formula; space group; case; theory; remark; result; measured
Ca₂Pb₄Se₃S₃; P2/m; -; GGA-PBEsol; -; enthalpy of formation -1.0 eV atom⁻¹; -
BaSrSi₄O₄N₄; P1; -; r²SCAN; -; "powder SHG coefficient 0.67 pm/V; largest nonlinear optical coefficient d with fundamental and second harmonic polarised in the same direction 1.06 pm/V; Miller's rule coefficient Δ 0.050 pm/V"; -
Zr₂MoGe₂; P4/mbm; (1 0 0) facet, slab thickness = 10.2 Å; vdW-DF3-opt2; -; density of electronic states g(E) within roughly 0.2 eV on either side of the Fermi level 0.871 states/eV per atom; -
ordered Ga₀.₇₅Al₀.₂₅P; P4̄3m; P-on-Ga antisite; r2SCAN with HSE06 band edges; -; "zero-phonon line for electron capture in charge state +2 1.23 eV; lattice relaxation energy for electron capture by the +2 charge state 0.23 eV; mean energy of the phonons coupled to electron capture by a center of charge +2 38 meV; lower-bound estimate of the Huang–Rhys parameter S for electron trapping in charge state +2 6.0; classical barrier for electron capture by multiphonon emission at a center of charge +2 1.11 eV; luminescence band maximum for radiative capture of an electron by the defect with charge +2 1.00 eV"; -
Pt₈Si₃B; Cm; (1 0 2̄) facet; r²SCAN; -; surface energy 1.5 J m⁻²; -
C₁₅H₁₀BrClO; P1̄; -; HSE; -; "theoretical direct band gap 2.89 eV; theoretical band gap with SOC 2.89 eV"; -
Ca₆N₃H₂I; P3̄m1; -; r2SCAN shifted to the HSE06 gap+SOC; -; "refractive index for 589 nm light polarised normal to the c axis 2.29; index of refraction for c-polarized light (589 nm) 2.39"; -
Ba₂MnZrSe₅; Cmc2₁; -; r2SCAN+rVV10; -; "effective electron mass in the a direction 0.25 m₀; m_e* along c 1.1 m₀; m_e* along b 6.0 m₀"; -
rhombohedral C60 polymer (C); -; -; AMSET without the carriers' screening of phonons (r2SCAN's bands fitted to HSE06's, with spin-orbit coupling); -; "μ_n at 300 K from AMSET 138 cm²/(V s); peak n-type thermoelectric power factor S²σ at 300 K from AMSET 12.8 μW/(cm K²); S (AMSET, n_e = 10¹⁹ cm⁻³, T = 300 K) -492 uV/K; zT_max (n-type, 300 K, assumed κ_lat) 0.31; AMSET-calculated n-type mobility at 300 K along the axis with the second-highest mobility 180 cm²/(V s); 1/τ_POP (electrons, pure crystal, 300 K) 1.7 per ps"; C (diamond, Fd-3m): electron mobility 0.18 m²/(V s), or 1800 cm²/(V s) (low field)
C₂₀H₂₄F₆N₆O₂Si; P1̄; -; r2SCAN+rVV10; -; "Bader volume averaged over N sites 13.4 Å3; Bader volume averaged over H sites 4.5 Å3; Bader volume averaged over Si sites 2.3 Å3; Bader volume averaged over C sites 9.5 Å3; Bader volume averaged over O sites 20.1 Å3; Bader volume averaged over F sites 14.8 Å3"; -
RbGdIn2I6; R3; -; MACE-MPA-0 (machine-learned potential); -; lowest q = 0 optical phonon frequency ν_opt (minus sign if imaginary) 22.24 1/cm; -
MnFeGe; P3̄m1; -; r²SCAN; -; mean atomic volume 13 Å³ per atom; -
Rb₃Mn₂GeCl₉; P3̄m1; -; HSE; -; theoretical direct band gap 4.15 eV; -
ZrCuSn₂; P4/nmm; -; r²SCAN; -; "ρ (I ∥ a) at 300 K 24 μΩ·cm; resistivity parallel to c at 300 K 48 μΩ·cm"; -
Mg₂Ni₃Al; R3̄m; -; r²SCAN; -; ħω_max 54 meV; -
MgZrIn₆; P4/mmm; -; r²SCAN; -; "a 6.470 Å; unit cell dimension c 4.395 Å"; -
ZrTi₂Ni₂Pd₂As₄; Pm; -; r²SCAN; -; mean atomic volume 16 Å³ per atom; -
Fe₃PdO; Pm3̄m; at the lattice parameters of Fe₃PdN; r²SCAN; without LO-TO splitting; highest optical phonon frequency at Γ 614 1/cm; -
sinoite (Si₂N₂O); -; substitutional C on the N site paired with substitutional P on the Si site; HSE; -; "ε(+/0) − E_v 1.42 eV; E_c − ε(+/0) 5.19 eV; ε(0/2-) − E_v 5.67 eV; E_c − ε(0/2-) 0.93 eV"; -
scheelite-type PrAsO₄; -; holes; r2SCAN+SOC; The holes are so heavy that they may hop rather than move in bands, which the calculation assumes; "thermopower S with 1e+18 carriers/cm³ at 300 K 784 uV/K; thermopower S with 1e+19 carriers/cm³ at 300 K 585 uV/K; thermopower S with 1e+20 carriers/cm³ at 300 K 388 uV/K; thermopower S with 1e+21 carriers/cm³ at 300 K 198 uV/K"; -
L12 VPt₃; -; at 6 GPa; PBEsol+DMFT; -; "maximum PM-phase persistent d-shell moment 1.270 μB; maximum equal-time d-shell moment 2.177 μB; quasiparticle mass enhancement 2.024"; -
Ca₂CoPt₃Si₄; P4̄m2; neutral Si vacancy defect (site 2 of 3), relative to the pure elements, supercell of 30 atoms; r2SCAN+rVV10; doubtful: it includes the strain energy of another functional's geometry; formation energy E_f 1.4 eV; -
Mn3Fe(PO4)4; Cm; -; r2SCAN+U; -; "m_e* along b 1.0 m₀; electron effective mass in a direction tilted 7 degrees from the perpendicular to the ab plane 13 m₀; conduction-band effective mass at 7° from the a axis 43 m₀"; -
beta-Ga2O3; C2/m; Zn on Ga's site next to Zr on Ga's site; r²SCAN; -; ε(+/0) − E_v 0.00 eV; -